[WC] HfW2SiC4 (P3m1): volume of the unit cell (8 atoms) = 103.3 Å³
[rigid-ion Morse (force field)] Mg₂Ge₃O₈ (No. 12): conventional cell volume = 274.4 Å³, number of formula units Z = 2
[PET-OMat-S (machine-learned potential)] SnLi₂BaSe₄ (No. 121): cell volume V = 446.8 Å³, number of formula units Z = 2
[r2SCAN meta-GGA] GaPd₆Mg₁₂ (No. 148): cell volume (hexagonal axes, Z = 3) = 1021 Å³, volume per atom = 17.91 Å³